First-principles data

r2SCAN+rVV10 run on Ti3NbS8 (space group No. 166) finished: resistivity–mean free path product along the worst axis = 86.0 ×10⁻¹⁶ Ω m²
r²SCAN run on Ba3HfF10 (space group No. 63) finished: Hf-site V_zz = 18.5 ×10²¹ V/m², η_Q(Hf) = 0.72, absolute value of the nuclear quadrupole coupling constant of hafnium = 1511 MHz, max. NQR freq. (Hf) = 306 MHz
Stillinger-Weber (force field) run on HgZn3STe3 (space group No. 160) finished: elastic stiffness coefficient c44 = 20.66 GPa, Poisson's ratio ν_H in the Hill approximation = 0.344, longitudinal wave velocity of the polycrystalline aggregate = 3.868 km/s, transverse elastic wave velocity in the polycrystal = 1.887 km/s, Debye temperature derived from elastic moduli = 210.1 K
r2SCAN+rVV10 run on LiTmIn2Cl6 (space group No. 14) finished: NN Li–Cl separation = 2.54 Å, NN Tm–Cl separation = 2.58 Å, NN In–Cl separation = 3.20 Å
r²SCAN run on Hf5C4N (space group No. 71), dilute Ge impurity (remark: it replaces C) finished: enthalpy of solution at saturation = 3.07 eV, solute relaxation volume = 13.2 Å³ per solute atom
HSE run on CaSWO6 (space group No. 143) finished: compression modulus = 54 GPa
r2SCAN+U run on CoNbF6 (space group No. 15) finished: maximum atomic magnetic moment μ_max = 2.63 Bohr magnetons, saturation magnetization = 0.22 T, energy of the lowest non-ferromagnetic order relative to the ferromagnetic state = 12 meV per magnetic atom
r²SCAN run on ScNb2Fe9 (space group No. 166) finished: saturation magnetization = 1.30 T, Fermi-level spin polarization = 14 %
r2SCAN+rVV10 run on KCrP2Se2S5 (space group No. 5) finished: calculated direct band gap = 1.97 eV
r2SCAN+rVV10 run on Ag2CoSnS4 (space group I-42m) finished: maximum spin magnetic moment on a single atom = 2.433 Bohr magnetons
vdW-DF-cx run on ZnSO4·7H2O (space group P212121) finished: G_iso = 11.9 GPa, isotropic modulus of elasticity E = 31.2 GPa, effective isotropic Poisson ratio = 0.311, elastic stiffness coefficient c11 = 40.1 GPa, elastic stiffness coefficient c12 = 22.0 GPa, elastic stiffness coefficient c13 = 21.5 GPa
r²SCAN run on ZrZnGa (space group No. 194) finished: atomic volume = 17.1 A^3/atom
r2SCAN+rVV10 run on Bi2Ge2S5 (space group No. 11) finished: atomic volume = 22.8 A^3/atom
r²SCAN run on La5Mg4Zn4 (space group No. 87) finished: N(E_F) = 0.78 per eV per atom
r2SCAN with HSE06 band edges run on scheelite-type CaMoO4, Ca on the Mo site, at the chemical potential limit most favorable to the defect finished: formation energy with the Fermi level at midgap = 5.13 eV
r2SCAN+rVV10 run on triclinic IrTe2 (space group No. 2), 193Ir Mössbauer resonance finished: average Mössbauer isomer shift (IS) referenced to iridium metal = -0.39 mm/s
rVV10 run on TlF (space group No. 129), at 1.5 gigapascals (remark: without LO-TO splitting) finished: top zone-centre optical mode = 208 cm⁻¹
r²SCAN run on In3BN3P (space group No. 156) finished: atomic volume = 14.8 A^3/atom
r²SCAN run on Ca2ZnAsN (space group No. 11), T/K = 600 finished: median MFP of heat-carrying phonons = 20 nm, median group velocity of heat-carrying phonons = 2.9 km/s, median τ_ph (heat carriers) = 6.0 ps
GGA-PBEsol run on KAuS2 (space group No. 127) finished: formation enthalpy = -0.61 eV atom⁻¹
r²SCAN run on Tl2Sc3Ta8C4S14 (space group No. 147) finished: calculated energy band gap = 0.00 eV
r²SCAN run on Ag5AsS5 (space group No. 12) finished: reflectivity (450 nm) = 34 %, reflectivity (550 nm) = 38 %, reflectivity (633 nm) = 30 %, reflectivity (650 nm) = 31 %
r²SCAN run on NdIr2Si2 (space group I4/mmm), 193Ir Mössbauer spectrum finished: δ(Ir) relative to metallic Ir = -0.12 mm/s
r2SCAN+rVV10 run on iridium(110)/silver metagermanate (001) (remark: this method failed a lab check: work of separation) finished: separation work = 2.65 J/m^2
HSE run on Ba3MnFe2O8 (space group P-3m1) finished: calculated direct band gap = 2.60 eV
r²SCAN run on Ba(ClO4)2·3H2O (space group No. 176) finished: Ba 5p orbital occupancy per atom = 6.0, barium 5p band centre (filled states only, valence band top at zero) = -9.81 eV, H 1s orbital occupancy per atom = 0.3, hydrogen 1s band centre (filled states only, valence band top at zero) = -6.27 eV, Cl 3p orbital occupancy per atom = 1.4, chlorine 3p band centre (filled states only, valence band top at zero) = -7.12 eV
r²SCAN run on Ba3AgPdO6 (space group No. 167) finished: net spin moment = 0.09 μ_B/atom
r2SCAN+rVV10 run on strontium yttrium oxide (001)/rhombohedral indium monoselenide (0001) finished: separation work = 0.38 J/m^2, minimum atom–atom distance between film and substrate = 2.95 Å, interface dipole potential = -0.12 eV
DD-RSH-CAM run on In3AlP4 (space group No. 215), Sn incorporated on the In sublattice finished: trap level E_t − E_v (+/0) = 2.06 eV, donor ionization energy (+/0) = 0.02 eV
r²SCAN run on Sr4CaAu5 (space group No. 123) finished: spectral position of the reflectivity minimum = 480 nm, R_min at the reflectivity dip = 22 %
r²SCAN run on TiPd3In (space group No. 12) finished: lightness (L*) = 80, CIELAB a* = -1, b* = 2, C* (CIELAB color) = 2
GGA-PBEsol run on K4HF3 (space group Pm-3m) finished: compression modulus = 28 GPa